Simulation summary

Q: What does r2SCAN+rVV10 give for Zn<sub>3</sub>Sb<sub>2</sub>As<sub>4</sub> in #14?
A: The unit-cell volume is 1828 Å³ and the number of atoms in the cell is 72.

Task: estimate the MACE-MPA-0 (machine-learned potential) result for V<sub>2</sub>Rh<sub>3</sub>Pt in #65.
Answer: volume of the conventional unit cell (Z = 2) 169.8 Å³

Task: estimate the PBEsol result for Ti<sub>2</sub>ZnSi in #47.
Answer: unit cell volume 57.56 Å³ and number of formula units Z 1

Q: What does r²SCAN give for Li3Ba2TaN4 in C2/c?
A: The unit cell volume is 616.8 Å³ and the number of atoms in the cell is 40.